BCLi in P63/mmc was studied in DFT-r2SCAN, where its density at room temperature equals 2.13 g/cc, its bulk modulus without zero-point or thermal effects equals 129 GPa, its incompressibility at 0 K equals 124 GPa, its incompressibility at room temperature equals 122 GPa, its heat capacity Cp at room temperature equals 40.2 J/(mol K) and its specific heat capacity at room temperature equals 1.35 kJ/(kg K).